crystal; space group; theory; result
Ge2S3Se; P3m1; rVV10; "cell volume 125.8 Å³; number of atoms in the cell 6"
Sc2Co5GaB2; P4/mbm; r²SCAN; "cell volume 221.6 Å³; number of atoms in the cell 20"
Hf3Co2Pd2Si5; Pmm2; BEEF-vdW; "unit cell volume 200.7 Å³; number of atoms in the cell 12"
Sc2NbO5; P1; r²SCAN; "cell volume V 756.5 Å³; number of atoms in the cell 64"
ZnAlBS4; I-4; LDA+U; conventional cell volume (Z = 2) 246.8 Å³
Ag2ZnTiTe4; I-4; r²SCAN; "unit cell volume 493.0 Å³; number of atoms in the cell 16; volume per atom 30.81 Å³"
LuScCo6B4; P6/mmm; r²SCAN; cell volume V (12 atoms) 123.0 Å³
Co2AgCu2; R-3m; GGA-PBEsol; "volume of the unit cell (hexagonal axes) 182.1 Å³; number of formula units Z 3"
La3CuGaSe7; P63; r2SCAN+rVV10; cell volume (Z = 2) 605.5 Å³
Sn3GeTe4; Pmmm; r²SCAN; "volume of the conventional unit cell 246.9 Å³; number of formula units Z 1; volume per atom 30.86 Å³"
InP (indium(III) phosphide); P63/mmc; SevenNet-l3i5 (machine-learned potential); "unit-cell volume 86.90 Å³; number of atoms in the cell 4"
FeCo4Al3; Im-3m; r²SCAN; "unit cell volume 180.5 Å³; number of formula units Z 2; volume per atom 11.28 Å³"
Cu2V2O7 (copper(II) pyrovanadate); C2; r2SCAN+U+rVV10; "cell volume 577.3 Å³; number of atoms in the cell 44; volume per atom 13.12 Å³"
CaInNO; Pca21; GGA-PBEsol; "cell volume 264.2 Å³; number of formula units Z 4; volume per atom 16.51 Å³"
GeSi3C4; I-42m; r²SCAN; "cell volume V 171.4 Å³; number of formula units Z 2"
antifluorite lithia; -; PET-OMAD-S (machine-learned potential); "volume of the conventional unit cell 96.03 Å³; number of atoms in the cell 12; volume per atom 8.002 Å³"